DFT results

[HSE06 hybrid DFT] InO (I4/mmm): unit cell volume = 145.3 Å³, number of formula units Z = 4
[r2SCAN meta-GGA] lead tungsten oxide (Pb3WO6) (P1): unit cell volume = 159.6 Å³, number of formula units Z = 1
[r2SCAN+rVV10] TiFeAs (P4/nmm): unit cell volume (Z = 2) = 85.14 Å³, volume per atom = 14.19 Å³
[MS2] orthorhombic SiSe2 (Ibam): unit cell volume = 385.0 Å³, number of atoms in the cell = 12
[DFT (PBEsol)] magnesium tin sulfide (MgSnS2) (P4/nmm): unit cell volume = 341.0 Å³, number of atoms in the cell = 16
[r2SCAN meta-GGA] Mg-La-Cu compound MgLaCu2 (Fm-3m): unit cell volume (Z = 4) = 324.9 Å³, volume per atom = 20.31 Å³
[PET-OMat-S (machine-learned potential)] lead hafnium hydride (PbHfH6) (R-3m): unit cell volume (hexagonal axes) = 217.0 Å³, number of formula units Z = 3, volume per atom = 9.043 Å³
[DFT (PBEsol)] ordered Ge0.4Si0.6 (R-3m): unit cell volume (hexagonal axes, 30 atoms) = 630.5 Å³
[r2SCAN meta-GGA] Ca-Y-Au compound Ca4YAu5 (P4/mmm): unit cell volume = 234.3 Å³, number of formula units Z = 1
[DFT (PBEsol)] Ta-Al compound TaAl3 (P6_3/mmc): unit cell volume (8 atoms) = 126.0 Å³
[DFT-LDA] scandium indium aluminum nitride (ScInAl2N4) (R-3m): unit cell volume (hexagonal axes, 24 atoms) = 236.9 Å³
[r2SCAN meta-GGA] Co2Pt6Ni (Fmmm): unit cell volume (36 atoms) = 502.4 Å³
[r2SCAN meta-GGA] Sc-Ag-Cu-In compound ScAgCuIn (F-43m): unit cell volume = 283.1 Å³, number of formula units Z = 4, volume per atom = 17.69 Å³
[DFT-LDA] As2BGa (R3m): unit cell volume (hexagonal axes) = 214.6 Å³, number of formula units Z = 3
[SevenNet-0 (machine-learned potential)] magnesium cadmium zinc oxide (Mg3CdZn2O6) (Cm): unit cell volume (24 atoms) = 312.6 Å³, volume per atom = 13.02 Å³
[DFT (PBEsol)] Fe-Ni compound Fe3Ni (P6_3/mmc) (remark: not the ground state): unit cell volume = 80.95 Å³, number of formula units Z = 2
[DFT (PBE)] barium titanium tin oxide (Ba2TiSnO6) (P4/mmm): unit cell volume = 137.9 Å³, number of formula units Z = 1, volume per atom = 13.79 Å³
[r2SCAN meta-GGA] thallium molybdenum oxide (Tl2Mo2O7) (P-1): unit cell volume (Z = 2) = 374.0 Å³
[r2SCAN+rVV10] SrSb2Te4 (Pnma): unit cell volume = 953.1 Å³, number of formula units Z = 4
[r2SCAN+D3] yttrium molybdenum oxide (Y2Mo4O15) (P2_1/c) (remark: D3 may have made this false): unit cell volume (Z = 2) = 656.5 Å³
[r2SCAN meta-GGA] Sr3Co2O4Cl2 (I4/mmm): unit cell volume (22 atoms) = 348.8 Å³
[r2SCAN meta-GGA] indium aluminum arsenide (InAlAs2) (R3m): unit cell volume (hexagonal axes) = 306.1 Å³, number of formula units Z = 3
[DFT (PBEsol)] Ca-Zn-Cd-Ga compound Ca8Zn6CdGa (Cmmm): unit cell volume (Z = 2) = 769.7 Å³
[r2SCAN+D3(BJ)] CdBr2 (P3m1): unit cell volume = 260.7 Å³, number of atoms in the cell = 9
[r2SCAN+rVV10] Ag3PtSbTe4 (P2_1/c): unit cell volume (Z = 4) = 900.4 Å³, volume per atom = 25.01 Å³
[DFT (PBEsol)] Ta-Co-Cu compound Ta3Co3Cu4 (P3m1): unit cell volume (10 atoms) = 133.9 Å³
[MACE-MPA-0 (machine-learned potential)] TaB2 (P63/mmc): unit cell volume = 116.9 Å³, number of formula units Z = 4
[r2SCAN meta-GGA] Hf-Pd-Zn compound Hf2Pd3Zn (P-3m1): unit cell volume (6 atoms) = 101.5 Å³
[PET-OMAD-S (machine-learned potential)] Ti-Pd-Sn compound TiPd2Sn (P4/mmm): unit cell volume (4 atoms) = 66.46 Å³, volume per atom = 16.62 Å³
[RPBE] magnesium oxide (MgO2) (I4_1/amd): unit cell volume (12 atoms) = 160.3 Å³
[DFT (PBEsol)] ScLaBiTiO6 (R3): unit cell volume (hexagonal axes) = 375.2 Å³, number of formula units Z = 3, volume per atom = 12.51 Å³
[PET-OMat-S (machine-learned potential)] Li-La-Pd compound LiLaPd (P-62m): unit cell volume (Z = 3) = 204.2 Å³